Simulation summary

compound & space group & system & method & remark & result \\
\hline
amorphous hafnium aluminum zirconium oxynitride (Al/(Hf+Al+Zr) = 0.15, Zr/(Hf+Al+Zr) = 0.05, N/(N+O) = 0.27) & - & - & r2SCAN+rVV10 & a learned potential made the glass & optical dielectric constant 5.09; static dielectric constant ε_0 22.4 \\
C6H6MnN4S2 & No. 14 & - & r2SCAN+rVV10 & - & V_zz at the Mn nucleus 4.21 ×10²¹ V/m²; (V_xx − V_yy)/V_zz at the Mn site 0.79; unsigned quadrupole coupling constant (QCC) of Mn 33.6 MHz; Mn NQR frequency ν_NQR (highest line) 9.19 MHz \\
As1 Cu3 Se4 & No. 215 & - & r2SCAN & - & L* (CIELAB colour) 61; CIELAB a* 5; color parameter b* -5; CIELAB chroma C* 7 \\
K2PtCl6-type Rb2RuCl6 & - & - & r2SCAN+rVV10 & - & site-resolved magnetic moment (Ru) 1.35 μB; site-resolved magnetic moment (Cl) 0.05 μB \\
VFe4Ni3 & Immm & - & r2SCAN & - & formation energy from the elements -0.08 eV/atom \\
Ge1 Sn1 Y1 & No. 63 & - & r2SCAN & - & density ρ 6.49 g/cm³; energy relative to competing phases -8 meV per atom; DOS at the Fermi level 0.40 per eV per atom \\
Mg1 O4 Rh1 Sc1 & No. 74 & (001) slab, outermost layer a half layer of Mg, subsurface Sc2O4, from the bulk band edges & HSE06 & - & E_vac − E_CBM 2.07 eV \\
Cd4 Mg1 O5 & No. 82 & - & r2SCAN shifted to the HSE06 gap & - & theoretical energy difference ΔE (absorption onset minus band gap) 0.01 eV; threshold energy for direct absorption of 10 per micrometer 2.23 eV; 589 nm absorption coefficient due to k-conserving transitions 9.2 per μm; theoretical maximum power conversion efficiency of a 0.5 μm thick solar cell from direct absorption 29.7 % \\
Mo1 S8 Ti1 V2 & No. 25 & - & PBEsol+SOC & - & net magnetic moment μ 0.09 μB/atom \\
Au3Zn contact to ZnO(10-10) & - & - & r2SCAN & - & energy per unit interface area 0.83 J m⁻² \\
Nb & No. 70 & under biaxial strain of -0.75% in the (010) plane & GFN1-xTB (tight binding) & doubtful: it relaxed to a cell whose proportions differ from the given one's by over 8% & lowest zone-center optical phonon frequency (negative if imaginary) 57.06 cm^-1 \\
amorphous Ti0.9Hf0.1O2 on GaN & - & - & r2SCAN with hybrid band edges & a learned potential made the glass & VBO (GaN relative to Ti0.9Hf0.1O2) 0.854 eV \\
Ca3 Ga2 Ge4 O14 & No. 5 & hole-type charge carriers & HSE06 + spin-orbit coupling & The holes are so heavy that they may hop rather than move in bands, which the calculation assumes & maximum S²σ/τ at 300 K 6.8 ×10¹⁰ W/(m K² s); maximum S²σ/τ at 600 K 5.3 ×10¹⁰ W/(m K² s); maximum S²σ/τ at 900 K 5.2 ×10¹⁰ W/(m K² s) \\
Mn3 Se4 & No. 2 & - & r2SCAN & - & volume 21.2 Å³ per atom \\
Al3 Fe1 Si2 & No. 108 & - & r2SCAN & - & elastic stiffness C11 247 GPa; elastic stiffness C12 56.6 GPa; elastic stiffness C13 65.9 GPa; elastic stiffness C33 274 GPa; elastic stiffness C44 78.9 GPa; elastic stiffness C66 73.7 GPa \\
BaCuFeF7 & C2 & - & HSE06 & - & theoretical energy band gap 4.25 eV \\